Calculated properties

When Mg₂Hg₃Te₅ in Imm2 is calculated with DFT-PBEsol, the conventional cell volume (20 atoms) is 682.1 Å³.

We ran r²SCAN0 on GePb₂Te₃ in P3̄m1 and found that its unit-cell volume (Z = 1) is 189.2 Å³ and its volume per atom is 31.53 Å³.

When zinc-blende GaSb in F-43m is calculated with PET-MAD-S 1.6 (machine-learned potential), the unit cell volume is 231.3 Å³ and the number of formula units Z is 4.

When NaBrF₂ in P6₃/mmc is calculated with PET-MAD-S 1.6+D3(BJ) (machine-learned potential), the volume of the conventional unit cell is 142.1 Å³, the number of atoms in the cell is 8 and the volume per atom is 17.76 Å³.